Q: What does r2SCAN+rVV10 give for TaCo3CuAs4 (Pm, no. 6)?
A: The net magnetic moment μ is 0.42 μB per atom.

Q: What does r2SCAN+rVV10 give for Sr2PdBi3 (Pmm2, no. 25)?
A: The volume-normalized absorption cross section of a small nanosphere in water (400–700 nm) is 14 μm²/μm³ and the volume-normalized absorption cross section of a small nanosphere in water (700–1350 nm) is 7.9 μm²/μm³.